Q: What does r²SCAN+rVV10 give for monoclinic CsRb(SeH)$_{2}$ (Pm, No. 6)?
A: The unit cell volume is 182.8 Å³ and the number of formula units Z is 1.

Q: What does r²SCAN+rVV10 give for triclinic Rh$_{2}$ZrS$_{5}$ (P$\bar{1}$, No. 2)?
A: The cell volume is 302.4 Å³ and the number of formula units Z is 2.

Task: estimate the r2SCAN result for tetragonal YScPd$_{14}$ (P4/mmm, No. 123).
Answer: volume of the unit cell 251.0 Å³ and number of atoms in the cell 16

Task: estimate the PBEsol result for monoclinic Zn$_{2}$PbBi (Pm, No. 6).
Answer: cell volume V 92.52 Å³ and number of formula units Z 1

Task: estimate the r2SCAN result for tetragonal Pd$_{5}$PbAs (P4/mmm, No. 123).
Answer: unit cell volume 117.3 Å³, number of formula units Z 1 and volume per atom 16.76 Å³

Task: estimate the r2SCAN result for tetragonal Y$_{2}$Cu$_{3}$Sn$_{6}$ (I4mm, No. 107).
Answer: unit-cell volume 493.0 Å³, number of atoms in the cell 22 and volume per atom 22.41 Å³

Q: What does r2SCAN give for tetragonal ScZrH$_{3}$ (P4/nmm, No. 129)?
A: The cell volume (10 atoms) is 107.2 Å³.

Q: What does PET-MAD-S 1.6 (machine-learned potential) give for cubic Ti$_{6}$AgAu (Pm$\bar{3}$, No. 200)?
A: The unit cell volume (8 atoms) is 133.3 Å³.

Task: estimate the r2SCAN result for hexagonal Re$_{2}$Si (P6$_{3}$/mmc, No. 194).
Answer: volume of the conventional unit cell 84.60 Å³, number of atoms in the cell 6 and volume per atom 14.10 Å³

Task: estimate the r²SCANh result for orthorhombic scandium tungstate.
Answer: unit-cell volume 1244 Å³, number of atoms in the cell 68 and volume per atom 18.29 Å³

Task: estimate the PBEsol result for cubic HfNH (F$\bar{4}$3m, No. 216).
Answer: unit-cell volume (Z = 4) 119.4 Å³ and volume per atom 9.952 Å³

Q: What does PBE give for tetragonal NaNbF$_{6}$ (sodium hexafluoroniobate) (P4$_{2}$nm, No. 102)?
A: The conventional cell volume (Z = 2) is 289.0 Å³ and the volume per atom is 18.06 Å³.

Q: What does r2SCAN give for orthorhombic PtSnO$_{4}$ (Pmn2$_{1}$, No. 31)?
A: The conventional cell volume is 463.3 Å³, the number of formula units Z is 6 and the volume per atom is 12.87 Å³.

Q: What does r2SCAN give for tetragonal YNbO$_{4}$ (yttrium niobate) (I4$_{1}$/amd, No. 141)?
A: The unit cell volume (24 atoms) is 349.7 Å³.

Task: estimate the PET-OMAD-S (machine-learned potential) result for tetragonal Ba$_{2}$CdIn$_{7}$ (P$\bar{4}$m2, No. 115).
Answer: cell volume 288.3 Å³ and number of atoms in the cell 10

Task: estimate the r2SCAN result for NiIr3Co4 (C222).
Answer: volume of the unit cell (Z = 2) 196.7 Å³

Q: What does r2SCAN give for monoclinic MnTiN$_{2}$ (P2/c, No. 13)?
A: The unit cell volume (8 atoms) is 80.24 Å³.

Q: What does r2SCAN give for Sc2Rh4PbAl (P4/mmm)?
A: The unit-cell volume is 127.6 Å³, the number of formula units Z is 1 and the volume per atom is 15.95 Å³.

Task: estimate the vdW-DF2 result for Li2PdAl (F-43m).
Answer: unit cell volume 245.1 Å³, number of formula units Z 4 and volume per atom 15.32 Å³

Task: estimate the PBEsol result for B11 TiAg (P4/nmm).
Answer: unit-cell volume 66.31 Å³, number of formula units Z 2 and volume per atom 16.58 Å³

Task: estimate the PET-MAD-S 1.6 (machine-learned potential) result for orthorhombic MgZrZnSn (Pmmm, No. 47).
Answer: unit cell volume 78.93 Å³, number of atoms in the cell 4 and volume per atom 19.73 Å³

Q: What does MACE-MPA-0 (machine-learned potential) give for Pd2GeSi (P21/m)?
A: The volume of the unit cell is 124.3 Å³, the number of atoms in the cell is 8 and the volume per atom is 15.54 Å³.

Task: estimate the r2SCAN result for rhombohedral ZrAl$_{3}$ (zirconium trialuminide) (R$\bar{3}$m, No. 166).
Answer: unit-cell volume (hexagonal axes) 204.2 Å³ and number of formula units Z 3

Task: estimate the PBE result for orthorhombic Ga$_{2}$AlAsSb$_{2}$ (Imm2, No. 44).
Answer: cell volume V (Z = 2) 333.7 Å³

Task: estimate the GFN1-xTB (tight binding) result for CSi7 (P-4m2).
Answer: volume of the unit cell 150.6 Å³ and number of formula units Z 1

Q: What does r2SCAN give for cubic LiHfPd$_{2}$ (Fm$\bar{3}$m, No. 225)?
A: The volume of the conventional unit cell (16 atoms) is 255.5 Å³.

Task: estimate the AM05 result for fcc iridium (Fm$\bar{3}$m, No. 225).
Answer: cell volume V 55.88 Å³, number of atoms in the cell 4 and volume per atom 13.97 Å³

Q: What does HSE06 give for tetragonal NiPt$_{5}$Cu$_{4}$ (P4/mmm, No. 123)?
A: The unit cell volume is 136.2 Å³, the number of formula units Z is 1 and the volume per atom is 13.62 Å³.

Task: estimate the HSE06 result for tetragonal ordered BeGe$_{0.5}$Si$_{0.5}$P$_{2}$ (I$\bar{4}$, No. 82).
Answer: unit cell volume 271.5 Å³ and number of atoms in the cell 16

Q: What does PBEsol give for orthorhombic Li$_{5}$NBr$_{2}$ (Immm, No. 71)?
A: The unit cell volume is 269.2 Å³ and the number of atoms in the cell is 16.

Q: What does r²SCAN+rVV10 give for sulvanite copper niobium sulfide (P$\bar{4}$3m, No. 215)?
A: The unit cell volume (Z = 1) is 161.0 Å³.

Q: What does PBEsol give for orthorhombic HfV$_{3}$Si$_{8}$ (Amm2, No. 38)?
A: The cell volume V is 327.5 Å³ and the number of atoms in the cell is 24.